Computed values

amorphous Hf80Fe20
functional: r²SCAN
remark: a learned potential made the glass
harmonic phonon specific heat at 500 K: 0.160 J/(g K)
harmonic phonon specific heat at 600 K: 0.161 J/(g K)

C$_{12}$H$_{15}$Cl$_2$O$_4$P [P2$_1$]
functional: r2SCAN+rVV10
avg. Bader charge (C): 0.08 e
avg. Bader charge (H): 0.09 e
avg. Bader charge (P): 3.58 e
avg. Bader charge (O): -1.36 e
avg. Bader charge (Cl): -0.23 e

Ir3Co4 [R-3m], (11-20) surface, 3.9 Å film
functional: LDA
net magnetic moment μ: 0.99 μB per atom

Pt$_2$MnSc [Pmmm]
functional: r²SCAN
maximum local spin magnetic moment μ$_{spin}$ within a sphere: 4.18 Bohr magnetons

Sn$_5$Si$_7$ [Cm], under 3 GPa
functional: PBEsol
longest Si–X distance (X = first-shell neighbor): 2.612 Å
volumetric change: -5.090 %

TaSr$_2$N$_3$ [C2/c], S$_{N}$, Wyckoff site 8f, x = 0.17, y = 0.34, z = 0.37, optimal growth conditions for forming this defect
functional: r2SCAN with HSE06 band edges
midgap formation energy: 1.42 eV

C$_{12}$H$_{14}$Br$_2$N$_2$PdS [P-1]
functional: r2SCAN+rVV10
number of 2p electrons per nitrogen atom in filled states: 3.0
occupied N 2p band center relative to the valence band maximum: -6.02 eV
number of 1s electrons per hydrogen atom in filled states: 0.7
occupied H 1s band center relative to the valence band maximum: -5.96 eV
number of 4d electrons per palladium atom in filled states: 8.9
occupied Pd 4d band center relative to the valence band maximum: -1.79 eV

ZnY$_3$ [P4/mmm]
functional: PET-OMat-S (machine-learned potential)
E$_f$: -0.17 eV/atom

NaAl$_2$O$_6$P [C2/c]
functional: r²SCAN
E$_f$: -2.86 eV/atom

HfZn$_2$O$_4$ [C2/m]
functional: r²SCAN
band gap pressure coefficient: 16.4 meV/GPa
computed slope of E$_g$ versus the natural logarithm of volume: -1.39 eV
computed volume deformation potential of the minimum direct band gap: -1.39 eV
incompressibility K: 84.8 GPa

K2Sn4SeS7 [P1], +3% biaxial strain in the (010) plane
functional: HSE06
volume per atom: 32.5 Å³/atom

Cu2PtCl6 [R-3]
functional: r2SCAN+rVV10
conduction-band density-of-states effective mass: 7.3 m0
effective conduction band density of states (300 K): 5e+20 per cm³
spacing of the two lowest CBs: 0.11 eV
m$_h$: 7.9 m0
m$_h$* (DOS): 20 m0
effective density of states at the valence band edge at 300 K: 2.3e+21 per cm³

Ga$_2$CaO$_4$ [Pna2$_1$], Ga$_{i}$, growth conditions most conducive to defect formation
functional: r2SCAN with HSE06 band edges
formation energy E$_f$ of the defect with charge +3 for a Fermi level at the top of the valence band: -7.13 eV
formation energy E$_f$ of the defect with charge +1 for a Fermi level at the top of the valence band: -0.45 eV
formation energy E$_f$ of the defect with charge 0 for a Fermi level at the top of the valence band: 4.38 eV

anhydrite (CaSO$_4$) [Cmcm], hole transport
functional: HSE06 with spin–orbit coupling
highest power factor normalised by the relaxation time at 300 K: 16 ×10¹⁰ W/(m K² s)
highest power factor normalised by the relaxation time at 600 K: 32 ×10¹⁰ W/(m K² s)
highest power factor normalised by the relaxation time at 900 K: 38 ×10¹⁰ W/(m K² s)

rutile SnO$_2$, H$_{i}$–Va$_{Sn}$
functional: PBE0
remark: the host may rearrange around v_Sn–H_i(0); v_Sn–H_i can rearrange into a lower defect; the host may rearrange around v_Sn(-1); v_Sn can rearrange into a lower defect
E$_{bind}$ for (Va$_{Sn}$-H$_{i}$)$^{0}$ from Va$_{Sn}^{-}$ + H$_{i}^{+}$ (energy released on pairing): 2.32 eV

C$_{18}$H$_{10}$Br$_2$N$_2$O$_4$ [P2$_1$/c]
functional: SCAN0
computed energy gap: 0.52 eV

SnGaSc$_4$O [Cmcm]
functional: r²SCAN
local magnetic moment on Ga: -0.03 Bohr magnetons
local magnetic moment on Sn: -0.03 Bohr magnetons

UMn$_2$CeO$_8$ [I-4]
functional: r2SCAN+U
effective density of states at the valence band edge at 300 K: 1.3e+20 per cm³
energy separation to the next valence band of the same spin: 0.08 eV
depth of the opposite-spin valence-band top below the VBM: 0.84 eV

NaSi$_2$O$_5$H [C2/m]
functional: r²SCAN
shear modulus: 19 GPa
E: 47 GPa

Al$_9$Ni$_2$Sr [P6/mmm]
functional: r²SCAN
root-mean-square displacement of Sr along one axis at 0 K: 0.050 Å
root-mean-square displacement of Ni along one axis at 0 K: 0.040 Å
root-mean-square displacement of Al along one axis at 0 K: 0.055 Å

CdK$_2$GeTe$_4$ [I-4]
functional: PBEsol
computed energy gap: 0.99 eV

GaDy$_4$SbS$_9$ [Aea2]
functional: r²SCAN
remark: 4f levels left out
computed energy gap: 2.61 eV
measured: band gap = 2.58 eV (orthorhombic)

AlGaPd$_6$ [P4/mmm]
functional: r²SCAN
spectral reflectance R(λ) at 450 nm: 62 %
spectral reflectance R(λ) at 550 nm: 65 %
spectral reflectance R(λ) at 633 nm: 62 %
spectral reflectance R(λ) at 650 nm: 62 %

Ba$_8$Al$_{10}$O$_{41}$B$_{12}$ [P-1], Va$_{B}$, crystallographic site 2i, (x, y, z) = (0.07, 0.43, 0.33)
functional: r2SCAN with HSE06 band edges
remark: further charges may be stable
ZPL energy for hole capture by the -2 charge state: 3.20 eV
relaxation energy E$_{rel}$ (hole capture, initial charge -2): 2.40 eV